Calculated properties

r2SCAN predicts that Ca$_3$Rh$_2$H (C2/c) has an energy above hull of 1 meV/atom, a cohesive energy of 3.70 eV/atom, a states at Fermi level of 0.22 per eV per atom, an unenhanced Sommerfeld coefficient of 3.06 mJ/(mol K²) and a density of 4.55 g/cm³.
r2SCAN gives ScTiPt2Cu2Al2 (P-4m2) an energy above hull of 29 meV/atom, a cohesive energy of 5.20 eV/atom, a states at Fermi level of 0.49 per eV per atom, an unenhanced Sommerfeld coefficient of 9.20 mJ/(mol K²), a density of 9.29 g/cm³ and a formation energy with spin-orbit coupling of -0.812 eV/atom.